compound	space group	theory	remark	result
monoclinic Cu2Ga2TeS3	C2	r²SCAN + spin-orbit coupling	The undoped crystal's own electrons and holes change the coefficient by 10 μV/K or more up to 10¹⁸ per cm³ at 900 K, and the second set's often at heavier doping and lower temperature too. Those values hang on the gap, and on giving electrons and holes the same relaxation time. r2SCAN usually makes a gap too narrow. HSE06 gives these bands a gap of 1.74 eV	Seebeck coefficient S of the undoped material in its most conductive direction at 600 K -442 μV/K; Seebeck coefficient S of the undoped material in its most conductive direction at 900 K -342 μV/K; thermopower S at 600 K (undoped, direction of second-highest electrical conductivity) -556 μV/K; thermopower S at 900 K (undoped, direction of second-highest electrical conductivity) -379 μV/K; S (undoped, third-best conducting axis, 600 K) -636 μV/K; S (undoped, third-best conducting axis, 900 K) -402 μV/K
orthorhombic SrLuCuS3	Cmcm	r²SCAN + spin-orbit coupling	-	thermoelectric power of the undoped crystal parallel to the a axis at 900 K -437 μV/K; b-axis Seebeck coefficient αb (undoped, T = 900 K) -594 μV/K; c-axis Seebeck coefficient αc (undoped, T = 900 K) -108 μV/K
monoclinic AgZnGaSe3	Cm	r²SCAN + spin-orbit coupling	The undoped crystal's own electrons and holes change the coefficient by 10 μV/K or more up to 10¹⁸ per cm³ at 600 K and up to 10¹⁹ at 900 K, and the second set's often at heavier doping and lower temperature too. Those values, of which some even have their sign reversed, hang on the gap, and on giving electrons and holes the same relaxation time. r2SCAN usually makes a gap too narrow. HSE06 gives these bands a gap of 1.14 eV	thermoelectric power of the undoped crystal at 600 K -319 μV/K; thermoelectric power of the undoped crystal at 900 K -211 μV/K
tetragonal BiOI	-	r²SCAN + spin-orbit coupling	-	thermoelectric power of the undoped crystal at 900 K -450 μV/K
BaLaAuSe2S	Cmcm	r²SCAN + spin-orbit coupling	-	thermoelectric power of the undoped crystal parallel to the a axis at 900 K -292 μV/K; c-axis Seebeck coefficient αc (undoped, T = 900 K) -373 μV/K
tetragonal Sr2Ca2Bi2Se	I4/mmm	HSE06 + spin-orbit coupling	-	thermoelectric power of the undoped crystal parallel to the a axis at 300 K -648 μV/K; thermoelectric power of the undoped crystal parallel to the a axis at 600 K -325 μV/K; thermoelectric power of the undoped crystal parallel to the a axis at 900 K -205 μV/K
BaSe2S	P-421m	HSE06 + spin-orbit coupling	-	thermoelectric power of the undoped crystal parallel to the a axis at 900 K -567 μV/K; c-axis Seebeck coefficient αc (undoped, T = 900 K) -781 μV/K
triclinic ReTe2	P-1	HSE06 + spin-orbit coupling	-	Seebeck coefficient S of the undoped material in its most conductive direction at 600 K 325 μV/K; Seebeck coefficient S of the undoped material in its most conductive direction at 900 K 249 μV/K; thermopower S at 600 K (undoped, direction of second-highest electrical conductivity) 228 μV/K; thermopower S at 900 K (undoped, direction of second-highest electrical conductivity) 202 μV/K; S (undoped, third-best conducting axis, 600 K) 184 μV/K; S (undoped, third-best conducting axis, 900 K) 154 μV/K